DFT results

Crystal & Space group & Functional & Result \\
\hline
trigonal Sr3Nb2VO9 & #164 & r²SCAN+U & energy separation to the next valence band of the same spin 0.09 eV \\
cubic Cs2ReCl6 & #225 & r²SCAN+rVV10 & energy separation to the next valence band of the same spin 0.10 eV \\
FrFe2Cl6 & C2 & r²SCAN+U+rVV10 & energy separation to the next valence band of the same spin 0.67 eV \\
monoclinic Sr2HfVO6 & #12 & r²SCAN+U & energy separation to the next valence band of the same spin 1.20 eV \\
orthorhombic NpI2Cl3 & #44 & r²SCAN+rVV10 & energy separation to the next valence band of the same spin 0.27 eV \\
cubic RbUS3 & #221 & r²SCAN+rVV10 & energy separation to the next valence band of the same spin 0.00 eV \\
Fe(NH3)2PO4 & P21/c & r²SCAN+U & energy separation to the next valence band of the same spin 0.00 eV \\
Cs2(PF6)F2 & C2/m & DFT-r2SCAN & energy separation to the next valence band of the same spin 0.14 eV; energy distance to the opposite-spin VBM 0.39 eV \\
Ag2FeSnSe4 & Pmn21 & r²SCAN+rVV10 & energy separation to the next valence band of the same spin 0.00 eV \\
C24H24CuN6O14S2 & P-1 & r²SCAN+rVV10 & energy separation to the next valence band of the same spin 0.30 eV; energy distance to the opposite-spin VBM 0.27 eV \\
rhombohedral Cs3ZnMn2Cl9 & #160 & r²SCAN+U+rVV10 & energy separation to the next valence band of the same spin 0.01 eV \\
monoclinic TlNiSbS3 & #11 & r²SCAN+rVV10 & energy separation to the next valence band of the same spin 0.27 eV \\
hexagonal CsNp3O9 & #191 & DFT-r2SCAN & energy separation to the next valence band of the same spin 0.55 eV \\
RaLa2MnS5 & I4/mcm & r²SCAN+rVV10 & energy separation to the next valence band of the same spin 0.00 eV \\
Pr2USe5 & Pnma & r²SCAN+rVV10 & energy separation to the next valence band of the same spin 0.21 eV \\
monoclinic TlVF4 & #11 & r²SCAN+U & energy separation to the next valence band of the same spin 0.00 eV \\
tetragonal Ba2HoCu3O6 & #123 & DFT-r2SCAN & energy separation to the next valence band of the same spin 0.00 eV \\
orthorhombic K2AgMnBr5 & #36 & r²SCAN+U+rVV10 & energy separation to the next valence band of the same spin 0.00 eV \\
monoclinic Li6Mn5O10 & #8 & r²SCAN+U & energy separation to the next valence band of the same spin 0.50 eV \\
K3Pm3NpS8 & R-3m & r²SCAN+rVV10 & energy separation to the next valence band of the same spin 0.17 eV \\
orthorhombic CuMnPdO4 & #74 & r²SCAN+U & energy separation to the next valence band of the same spin 0.01 eV \\
Ni2Si(P2O7)2 & C2/c & r²SCAN+U & energy separation to the next valence band of the same spin 0.03 eV \\
monoclinic FeP3O11 & #15 & r²SCAN+U & energy separation to the next valence band of the same spin 0.00 eV \\
V2ICl5 & P1 & r²SCAN+U+rVV10 & energy separation to the next valence band of the same spin 0.03 eV \\